Computed values

PtSe2 (platinum(IV) selenide) (space group R-3m, #166), holes / HSE06+SOC / thermopower at 600 K for a doping level of 1e+18 cm⁻³: -41 uV/K / thermopower at 600 K for a doping level of 1e+19 cm⁻³: 344 uV/K / thermopower at 600 K for a doping level of 1e+20 cm⁻³: 192 uV/K / thermopower at 600 K for a doping level of 1e+21 cm⁻³: 55 uV/K
Y3Ag3TiS8 (yttrium silver titanium sulfide) (space group R-3m, #166), n-type conduction / HSE06+SOC / thermopower at 600 K for a doping level of 1e+18 cm⁻³: -772 uV/K / thermopower at 600 K for a doping level of 1e+19 cm⁻³: -573 uV/K / thermopower at 600 K for a doping level of 1e+20 cm⁻³: -375 uV/K / thermopower at 600 K for a doping level of 1e+21 cm⁻³: -178 uV/K
SrZrN2 (strontium zirconium nitride) (space group R-3m, #166), holes / r²SCAN+SOC (remark: The undoped crystal's own electrons and holes change the coefficient by 10 μV/K or more up to 10¹⁸ per cm³ at 600 K and up to 10¹⁹ at 900 K, and the second set's often at heavier doping and lower temperature too. Those values, of which some even have their sign reversed, hang on the gap, and on giving electrons and holes the same relaxation time. r2SCAN usually makes a gap too narrow. HSE06 gives these bands a gap of 1.15 eV) / thermopower at 600 K for a doping level of 1e+18 cm⁻³: 527 uV/K / thermopower at 600 K for a doping level of 1e+19 cm⁻³: 390 uV/K / thermopower at 600 K for a doping level of 1e+20 cm⁻³: 209 uV/K / thermopower at 600 K for a doping level of 1e+21 cm⁻³: 107 uV/K
CaSn2O5 (calcium tin oxide) (space group P-1, #2), holes / HSE06+SOC / thermopower at 600 K for a doping level of 1e+18 cm⁻³: 812 uV/K / thermopower at 600 K for a doping level of 1e+19 cm⁻³: 613 uV/K / thermopower at 600 K for a doping level of 1e+20 cm⁻³: 415 uV/K / thermopower at 600 K for a doping level of 1e+21 cm⁻³: 218 uV/K
K2MgCl4 (potassium magnesium chloride) (space group I4/mmm, #139), holes / HSE06+SOC / thermopower at 600 K for a doping level of 1e+18 cm⁻³: 790 uV/K / thermopower at 600 K for a doping level of 1e+19 cm⁻³: 592 uV/K / thermopower at 600 K for a doping level of 1e+20 cm⁻³: 395 uV/K / thermopower at 600 K for a doping level of 1e+21 cm⁻³: 208 uV/K
Ga5P3Se3 (space group Pmm2, #25), n-type conduction / r²SCAN+SOC / thermopower at 600 K for a doping level of 1e+18 cm⁻³: -442 uV/K / thermopower at 600 K for a doping level of 1e+19 cm⁻³: -258 uV/K / thermopower at 600 K for a doping level of 1e+20 cm⁻³: -148 uV/K / thermopower at 600 K for a doping level of 1e+21 cm⁻³: -82 uV/K
GeSeS (space group P21/c), electrons / HSE06+SOC / thermopower at 600 K for a doping level of 1e+18 cm⁻³: -594 uV/K / thermopower at 600 K for a doping level of 1e+19 cm⁻³: -397 uV/K / thermopower at 600 K for a doping level of 1e+20 cm⁻³: -209 uV/K / thermopower at 600 K for a doping level of 1e+21 cm⁻³: -73 uV/K
Cu2SiTe2Se (space group Cmc21), holes / r²SCAN+SOC (remark: The undoped crystal's own electrons and holes change the coefficient by 10 μV/K or more up to 10¹⁹ per cm³ at 600 K and up to 10²⁰ at 900 K, and the second set's often at heavier doping and lower temperature too. Those values, of which some even have their sign reversed, hang on the gap, and on giving electrons and holes the same relaxation time. r2SCAN usually makes a gap too narrow. HSE06 gives these bands a gap of 0.94 eV) / thermopower at 600 K for a doping level of 1e+18 cm⁻³: 89 uV/K / thermopower at 600 K for a doping level of 1e+19 cm⁻³: 427 uV/K / thermopower at 600 K for a doping level of 1e+20 cm⁻³: 263 uV/K / thermopower at 600 K for a doping level of 1e+21 cm⁻³: 95 uV/K
Ca-In compound CaIn2 (space group P63/mmc, #194), holes / r²SCAN+SOC (remark: The undoped crystal's own electrons and holes change the coefficient by 10 μV/K or more up to 10²⁰ per cm³ at 300 K, up to 10²¹ at 600 K and up to 10²¹ at 900 K, and the second set's often at heavier doping and lower temperature too. Those values, of which some even have their sign reversed, hang on the overlap, and on giving electrons and holes the same relaxation time. r2SCAN can close a real gap. HSE06 gives these bands no gap) / thermopower at 600 K for a doping level of 1e+18 cm⁻³: -28 uV/K / thermopower at 600 K for a doping level of 1e+19 cm⁻³: -28 uV/K / thermopower at 600 K for a doping level of 1e+20 cm⁻³: -24 uV/K / thermopower at 600 K for a doping level of 1e+21 cm⁻³: 20 uV/K
YAsOSe2 (space group P4/nmm, #129), n-type conduction / r²SCAN+SOC (remark: The undoped crystal's own electrons and holes change the coefficient by 10 μV/K or more up to 10¹⁹ per cm³ at 300 K, up to 10²⁰ at 600 K and up to 10²⁰ at 900 K, and the second set's often at heavier doping and lower temperature too. Those values hang on the gap, and on giving electrons and holes the same relaxation time. r2SCAN usually makes a gap too narrow) / thermopower at 600 K for a doping level of 1e+18 cm⁻³: -15 uV/K / thermopower at 600 K for a doping level of 1e+19 cm⁻³: -86 uV/K / thermopower at 600 K for a doping level of 1e+20 cm⁻³: -264 uV/K / thermopower at 600 K for a doping level of 1e+21 cm⁻³: -126 uV/K
CaF2 (calcium difluoride) (space group Pnma, #62), holes / r²SCAN+SOC (remark: The holes are so heavy that they may hop rather than move in bands, which the calculation assumes) / thermopower at 600 K for a doping level of 1e+18 cm⁻³: 874 uV/K / thermopower at 600 K for a doping level of 1e+19 cm⁻³: 675 uV/K / thermopower at 600 K for a doping level of 1e+20 cm⁻³: 477 uV/K / thermopower at 600 K for a doping level of 1e+21 cm⁻³: 283 uV/K
m-MgB12C2, n-type conduction / HSE06+SOC / thermopower at 600 K for a doping level of 1e+18 cm⁻³: -527 uV/K / thermopower at 600 K for a doping level of 1e+19 cm⁻³: -336 uV/K / thermopower at 600 K for a doping level of 1e+20 cm⁻³: -190 uV/K / thermopower at 600 K for a doping level of 1e+21 cm⁻³: -86 uV/K
Cu2HgSiTe3S (space group Cm), holes / r²SCAN+SOC (remark: The undoped crystal's own electrons and holes change the coefficient by 10 μV/K or more up to 10¹⁸ per cm³ at 300 K, up to 10¹⁹ at 600 K and up to 10²⁰ at 900 K, and the second set's often at heavier doping and lower temperature too. Those values, of which some even have their sign reversed, hang on the gap, and on giving electrons and holes the same relaxation time. r2SCAN usually makes a gap too narrow. HSE06 gives these bands a gap of 0.70 eV) / thermopower at 600 K for a doping level of 1e+18 cm⁻³: -20 uV/K / thermopower at 600 K for a doping level of 1e+19 cm⁻³: 243 uV/K / thermopower at 600 K for a doping level of 1e+20 cm⁻³: 172 uV/K / thermopower at 600 K for a doping level of 1e+21 cm⁻³: 89 uV/K
AgNO3 (space group R3c), electrons / HSE06+SOC / thermopower at 600 K for a doping level of 1e+18 cm⁻³: -659 uV/K / thermopower at 600 K for a doping level of 1e+19 cm⁻³: -461 uV/K / thermopower at 600 K for a doping level of 1e+20 cm⁻³: -266 uV/K / thermopower at 600 K for a doping level of 1e+21 cm⁻³: -99 uV/K
Ag2In2TeSe3 (space group C2), holes / r²SCAN+SOC (remark: The undoped crystal's own electrons and holes change the coefficient by 10 μV/K or more up to 10¹⁸ per cm³ at 600 K and up to 10¹⁹ at 900 K, and the second set's often at heavier doping and lower temperature too. Those values, of which some even have their sign reversed, hang on the gap, and on giving electrons and holes the same relaxation time. r2SCAN usually makes a gap too narrow. HSE06 gives these bands a gap of 0.85 eV) / thermopower at 600 K for a doping level of 1e+18 cm⁻³: 260 uV/K / thermopower at 600 K for a doping level of 1e+19 cm⁻³: 384 uV/K / thermopower at 600 K for a doping level of 1e+20 cm⁻³: 216 uV/K / thermopower at 600 K for a doping level of 1e+21 cm⁻³: 94 uV/K
Ba3CaTi2O8 (barium calcium titanium oxide) (space group P-3m1, #164), n-type conduction / r²SCAN+SOC / thermopower at 600 K for a doping level of 1e+18 cm⁻³: -752 uV/K / thermopower at 600 K for a doping level of 1e+19 cm⁻³: -554 uV/K / thermopower at 600 K for a doping level of 1e+20 cm⁻³: -357 uV/K / thermopower at 600 K for a doping level of 1e+21 cm⁻³: -172 uV/K
Sc2Se3 (space group Fddd), electrons / r²SCAN+SOC (remark: The undoped crystal's own electrons and holes change the coefficient by 10 μV/K or more up to 10¹⁸ per cm³ at 900 K, and the second set's often at heavier doping and lower temperature too. Those values hang on the gap, and on giving electrons and holes the same relaxation time. r2SCAN usually makes a gap too narrow. HSE06 gives these bands a gap of 1.30 eV) / thermopower at 600 K for a doping level of 1e+18 cm⁻³: -611 uV/K / thermopower at 600 K for a doping level of 1e+19 cm⁻³: -414 uV/K / thermopower at 600 K for a doping level of 1e+20 cm⁻³: -222 uV/K / thermopower at 600 K for a doping level of 1e+21 cm⁻³: -69 uV/K
Cd4Te3Se (space group R3m, #160), n-type conduction / r²SCAN+SOC (remark: The undoped crystal's own electrons and holes change the coefficient by 10 μV/K or more up to 10¹⁸ per cm³ at 900 K, and the second set's often at heavier doping and lower temperature too. Those values hang on the gap, and on giving electrons and holes the same relaxation time. r2SCAN usually makes a gap too narrow. HSE06 gives these bands a gap of 0.91 eV) / thermopower at 600 K for a doping level of 1e+18 cm⁻³: -293 uV/K / thermopower at 600 K for a doping level of 1e+19 cm⁻³: -128 uV/K / thermopower at 600 K for a doping level of 1e+20 cm⁻³: -44 uV/K
wurtzite aluminium nitride (space group P63mc, #186), holes / HSE06+SOC / thermopower at 600 K for a doping level of 1e+18 cm⁻³: 647 uV/K / thermopower at 600 K for a doping level of 1e+19 cm⁻³: 449 uV/K / thermopower at 600 K for a doping level of 1e+20 cm⁻³: 258 uV/K / thermopower at 600 K for a doping level of 1e+21 cm⁻³: 121 uV/K
Ca3WO6 (tricalcium tungstate) (space group C2/m, #12), n-type conduction / HSE06+SOC / thermopower at 600 K for a doping level of 1e+18 cm⁻³: -711 uV/K / thermopower at 600 K for a doping level of 1e+19 cm⁻³: -513 uV/K / thermopower at 600 K for a doping level of 1e+20 cm⁻³: -317 uV/K / thermopower at 600 K for a doping level of 1e+21 cm⁻³: -137 uV/K
Cs2Te5 (cesium telluride) (space group Cmcm, #63), n-type conduction / HSE06+SOC / thermopower at 600 K for a doping level of 1e+18 cm⁻³: -562 uV/K / thermopower at 600 K for a doping level of 1e+19 cm⁻³: -365 uV/K / thermopower at 600 K for a doping level of 1e+20 cm⁻³: -185 uV/K / thermopower at 600 K for a doping level of 1e+21 cm⁻³: -65 uV/K
anhydrous sodium sulfate-V, n-type conduction / HSE06+SOC / thermopower at 600 K for a doping level of 1e+18 cm⁻³: -500 uV/K / thermopower at 600 K for a doping level of 1e+19 cm⁻³: -305 uV/K / thermopower at 600 K for a doping level of 1e+20 cm⁻³: -129 uV/K
Zr2ON2 (space group P1, #1), holes / HSE06+SOC / thermopower at 600 K for a doping level of 1e+18 cm⁻³: 681 uV/K / thermopower at 600 K for a doping level of 1e+19 cm⁻³: 483 uV/K / thermopower at 600 K for a doping level of 1e+20 cm⁻³: 286 uV/K / thermopower at 600 K for a doping level of 1e+21 cm⁻³: 96 uV/K
BaCu4S3 (space group Cmcm), holes / r²SCAN+SOC (remark: The undoped crystal's own electrons and holes change the coefficient by 10 μV/K or more up to 10¹⁸ per cm³ at 300 K, up to 10¹⁹ at 600 K and up to 10²⁰ at 900 K, and the second set's often at heavier doping and lower temperature too. Those values, of which some even have their sign reversed, hang on the gap, and on giving electrons and holes the same relaxation time. r2SCAN usually makes a gap too narrow. HSE06 gives these bands a gap of 0.88 eV) / thermopower at 600 K for a doping level of 1e+18 cm⁻³: 1 uV/K / thermopower at 600 K for a doping level of 1e+19 cm⁻³: 207 uV/K / thermopower at 600 K for a doping level of 1e+20 cm⁻³: 174 uV/K / thermopower at 600 K for a doping level of 1e+21 cm⁻³: 59 uV/K